Simulation summary

At the r2SCAN+rVV10 shifted to the HSE06 gap level, NpEr2K2Se6 [C2/m] (remark: 4f levels left out) shows a computed absorption onset relative to the band gap of 0.31 eV, a direct absorption onset at α = 10 μm⁻¹ of 3.13 eV, a direct optical absorption coefficient α at λ = 589 nm of 0.00 per μm and an ideal PCE at 0.5 μm absorber thickness (direct transitions only) of 7.7 %. At the r2SCAN+rVV10 shifted to the HSE06 gap level, C19H15N3O2 [P-1] shows a computed absorption onset relative to the band gap of 0.06 eV, a direct absorption onset at α = 10 μm⁻¹ of 2.71 eV, a direct optical absorption coefficient α at λ = 589 nm of 0.00 per μm and an ideal PCE at 0.5 μm absorber thickness (direct transitions only) of 6.9 %. At the r2SCAN shifted to the HSE06 gap level, UZnNaN3 [P2_1/m] shows a computed absorption onset relative to the band gap of 0.34 eV, a direct absorption onset at α = 10 μm⁻¹ of 3.06 eV, a direct optical absorption coefficient α at λ = 589 nm of 0.00 per μm and an ideal PCE at 0.5 μm absorber thickness (direct transitions only) of 9.4 %. According to r2SCAN+rVV10 shifted to the HSE06 gap, InLiCs2Sb2 [Ibam] has a computed absorption onset relative to the band gap of 0.63 eV, a direct absorption onset at α = 10 μm⁻¹ of 2.18 eV, a direct optical absorption coefficient α at λ = 589 nm of 8.6 per μm and an ideal PCE at 0.5 μm absorber thickness (direct transitions only) of 17.3 %. According to r2SCAN shifted to the HSE06 gap, CdCu2GeTe2S2 [C2] has a computed absorption onset relative to the band gap of 0.08 eV, a direct absorption onset at α = 10 μm⁻¹ of 1.91 eV, a direct optical absorption coefficient α at λ = 589 nm of 19 per μm and an ideal PCE at 0.5 μm absorber thickness (direct transitions only) of 29.8 %. According to r2SCAN+rVV10 shifted to the HSE06 gap, Mg3Sb2 [C2/m] has a computed absorption onset relative to the band gap of 0.79 eV, a direct absorption onset at α = 10 μm⁻¹ of 2.06 eV, a direct optical absorption coefficient α at λ = 589 nm of 12 per μm and an ideal PCE at 0.5 μm absorber thickness (direct transitions only) of 12.2 %. At the r2SCAN shifted to the HSE06 gap + spin-orbit coupling level, Bi2AcO4At [P4/mmm] shows a computed absorption onset relative to the band gap of 0.04 eV, a direct absorption onset at α = 10 μm⁻¹ of 1.61 eV, a direct optical absorption coefficient α at λ = 589 nm of 8.7 per μm and an ideal PCE at 0.5 μm absorber thickness (direct transitions only) of 14.8 %. According to r2SCAN+rVV10 shifted to the HSE06 gap, Tl3Sm3HfS8 [R-3m] (remark: 4f levels left out) has a computed absorption onset relative to the band gap of 1.03 eV, a direct absorption onset at α = 10 μm⁻¹ of 3.26 eV, a direct optical absorption coefficient α at λ = 589 nm of 0.015 per μm and an ideal PCE at 0.5 μm absorber thickness (direct transitions only) of 7.4 %. At the r2SCAN shifted to the HSE06 gap level, HgMgSi2As4 [I-4] shows a computed absorption onset relative to the band gap of 0.17 eV, a direct absorption onset at α = 10 μm⁻¹ of 2.36 eV, a direct optical absorption coefficient α at λ = 589 nm of 5.3 per μm and an ideal PCE at 0.5 μm absorber thickness (direct transitions only) of 26.9 %. According to r2SCAN shifted to the HSE06 gap, ZrLi2K2Se4 [C2/m] has a computed absorption onset relative to the band gap of 0.09 eV, a direct absorption onset at α = 10 μm⁻¹ of 2.92 eV, a direct optical absorption coefficient α at λ = 589 nm of 6.2 per μm and an ideal PCE at 0.5 μm absorber thickness (direct transitions only) of 26.2 %. At the r2SCAN+rVV10 shifted to the HSE06 gap level, AgSbS [Pnma] shows a computed absorption onset relative to the band gap of 0.32 eV, a direct absorption onset at α = 10 μm⁻¹ of 1.71 eV, a direct optical absorption coefficient α at λ = 589 nm of 17 per μm and an ideal PCE at 0.5 μm absorber thickness (direct transitions only) of 20.5 %. At the r2SCAN shifted to the HSE06 gap level, CrMg5Se6 [C2/m] shows a computed absorption onset relative to the band gap of 0.09 eV, a direct absorption onset at α = 10 μm⁻¹ of 3.76 eV, a direct optical absorption coefficient α at λ = 589 nm of 0.40 per μm and an ideal PCE at 0.5 μm absorber thickness (direct transitions only) of 12.2 %.